First-principles data

According to r²SCAN, tetragonal TaCoZn₂ (space group P4mm) has a bare plasma frequency ωpl of 4.59 eV, a Fermi velocity vF (rms) of 4.92 ×10⁵ m/s, a ρ·λ of 12.3 ×10⁻¹⁶ Ω m², a minimum plasma frequency of 3.99 eV, a maximum plasma frequency of 4.87 eV and a product of resistivity and electron mean free path along the most favourable axis of 10.2 ×10⁻¹⁶ Ω m².
At the r²SCAN level, monoclinic HfScCu₂Si₂ (space group P2₁/m) ((100) biaxial strain, ε = -2.4%) shows a cell parameter a of 6.587 angstrom, a unit cell dimension b of 3.832 angstrom, a unit-cell parameter c of 7.029 angstrom, a theoretical density of 7.614 g/cm3, an average nearest-neighbor distance of 2.458 angstrom and a shortest Cu–X distance (X in the first shell) of 2.317 angstrom.